Crystal, Symmetry, Functional, Result
Cs2CeO3, "Cmc21, #36", r2SCAN meta-GGA, C44 19.8 GPa; C55 6.6 GPa; C66 9.9 GPa
InAsS4, "I-4, #82", r2SCAN+rVV10, C11 37.2 GPa; C12 7.6 GPa; C13 23.3 GPa; C33 35.7 GPa; C44 21.3 GPa; C66 12.4 GPa